compound; space group; case; functional; remark; result; measured
Ti4Nb2C3As3; C2/c; -; r²SCAN; -; "occupied As 4s band center relative to the Fermi level -11.29 eV; 4p-projected electron count per As site in the occupied bands 3.7; occupied As 4p band center relative to the Fermi level -3.39 eV"; -
Pd9Te4; P21/c; -; r²SCAN; -; "C44 33.9 GPa; C55 26.4 GPa; C66 20.4 GPa; C15 -4.8 GPa; C25 -1.8 GPa; C35 -6.1 GPa"; -
ScRhNiLi; F-43m; -; HSE06; -; "density of states within about 0.2 eV of the Fermi energy 0.256 states/eV per atom; average vF 8.555 10⁵ m/s; Hill-averaged shear modulus GH 43.00 GPa; Young's modulus (Voigt–Reuss–Hill average) 114.3 GPa; elastic stiffness coefficient c11 154.9 GPa; elastic stiffness coefficient c12 89.80 GPa"; -
zinc blende beryllium telluride; -; -; full matrix elements in PBEsol, on HSE06's bands; -; "full-matrix-element electron mobility 600 cm²/Vs; hole mobility calculated with full matrix elements 780 cm²/Vs"; -
HfZr2; P-62m; -; HSE06; -; density of states within about 0.4 eV of the Fermi energy 0.667 states/eV per atom; -
LiYbBi; Pnma; -; r2SCAN+rVV10; -; "5d-projected electron count per Yb site in the occupied bands 1.6; 4f-projected electron count per Yb site in the occupied bands 13.9; occupied Yb 4f band center relative to the Fermi level -0.26 eV; 6s-projected electron count per Bi site in the occupied bands 1.5; occupied Bi 6s band center relative to the Fermi level -11.46 eV; 6p-projected electron count per Bi site in the occupied bands 4.1"; -
RbCdPuBr6; P-31c; -; r2SCAN+U; -; "Br-site Vzz -12.7 ×10²¹ V/m²; quadrupole asymmetry parameter for bromine 0.58; modulus of the bromine nuclear quadrupole coupling e²Qq/h 94.7 MHz; highest-frequency Br NQR line 49.9 MHz"; -
LiMn(SO4)(OH) (lithium manganese hydroxysulfate); P21/c; temperature: 300 K; r2SCAN+U; -; third- to second-order force ratio F3/F2 in percent at classical thermal displacements 16; -
α-quartz silica; P3221; substitutional arsenic on the silicon site next to a silicon monovacancy; HSE06; As_Si–v_Si(+1) may not be converged; E_bind (positive = bound) for As_{Si}⁺ + V_{Si}⁰ ⇌ (As_{Si}–V_{Si})⁺ 0.88 eV; -
RhZn2Al6; P-62m; -; r²SCAN; -; calculated VBM–CBM gap 0.00 eV; -
CdP2 (cadmium diphosphide); I4122; -; r²SCAN; -; "hull distance 20 meV per atom; cohesion energy 2.80 eV atom⁻¹; mass per unit volume 4.30 g/cm3"; CdP2 (α, Pna21): density = 4.19 g/cm³ (single crystal, directly measured density)
CdGaAsS; R3m; substitutional carbon on the arsenic site, at the chemical potential limit most favorable to the defect; r2SCAN with HSE06 band edges; -; formation energy (EF = Eg/2) 2.30 eV; -
MgAg2SiTe4; I-42m; -1% biaxial strain in the (100) plane; MACE-MPA-0 (machine-learned potential); -; lowest optical phonon frequency at Γ (imaginary shown as negative) 35.68 1/cm; -
Sr2SnN2; Cmce; -; r²SCAN; -; "N rms displacement from equilibrium along a, ⟨u_a²⟩^(1/2), at 298 K 0.098 angstrom; root mean square displacement (RMSD) of N along the crystallographic b axis at 298 K 0.084 angstrom; rms displacement of N along c at 298 K 0.093 angstrom"; -
CaWON2; P32; -; rev-vdW-DF2; -; volume 12.1 A^3/atom; -
Ge0.875Sn0.125/Si heterojunction on a (110) Si0.875Sn0.125 substrate; -; -; HSE06 + SOC; -; "valence band step from Si to Ge0.875Sn0.125 1.01 eV; calculated band gap of Si 0.936 eV"; -
Ni2AuAl; P4/mmm; -; r²SCAN; -; "real part ε1 of the complex permittivity for 633 nm light -8.9; imaginary permittivity ε″ at 633 nm 22"; -
Ag2IF·H2O; P21; -; r2SCAN+rVV10 and r2SCAN; -; "centre of the most intense infrared absorption band 3024 1/cm; intensity of the strongest IR band 1542 km/mol; total integrated IR intensity 5232 km/mol; largest ωLO among the polar modes 3229 1/cm"; -
CdS (cadmium sulfide); R3m; -; r2SCAN and r2SCAN+rVV10; signs depend on the cell's orientation; "33 component of the linear electro-optic tensor r -3.31 pm/V; 13 component of the linear electro-optic tensor r 1.70 pm/V; 51 component of the linear electro-optic tensor r 1.67 pm/V; 22 component of the linear electro-optic tensor r 1.30 pm/V"; -
Co5Al6; Immm; -; r²SCAN; -; enthalpy of formation -0.46 eV atom⁻¹; -
Ba2SrSnO; Imma; -; r2SCAN+rVV10; -; "C44 37.1 GPa; C55 31.1 GPa; C66 37.8 GPa"; -
Ge4SiS6; Cc; -; r2SCAN and r2SCAN+rVV10; -; "largest component of the Pockels tensor 2.23 pm/V; largest product of the cubed refractive index and the Pockels coefficient 46.0 pm/V; largest n³r divided by the dielectric constant along the field 3.51 pm/V"; -
Cd2OS; Pnma; -; r2SCAN + SOC; -; "magnitude of the valence-band spin splitting 0.00 meV; α (VB spin splitting) 0.00 eV Å; conduction-band spin splitting 0.00 meV; spin-splitting coefficient α for conduction electrons 0.00 eV Å"; -
W7Ru; C2/m; -; HISS; -; density of states within about 0.2 eV of the Fermi energy 0.463 states/eV per atom; -